Computed values

| formula | space group | case | theory | result |
|---|---|---|---|---|
| SrYAgTe3 | P21/m | at 300 kelvin | r²SCAN+rVV10 | lattice thermal conductivity κ_L 1.4 W/(m K); lattice thermal conductivity κ_l in the absence of isotopic disorder 1.4 W/(m K); lattice contribution to the thermal conductivity with 100 nm grains 1.1 W/(m K); thermal diffusivity of the lattice 1.1 mm²/s; C_V 1.29 MJ/(m³ K); anharmonic linewidth/frequency (heat-capacity-weighted, %) 3.6 |
| CuMgInTe3 | Cm | N substitutional on Te, on the 2a site, fractional coordinates 0.84, 0, 0.6 | r²SCAN+rVV10 with HSE06 band edges | acceptor ionization energy (0/-1) 0.05 eV; charge-state transition level (0/-1) under the CBM 1.37 eV |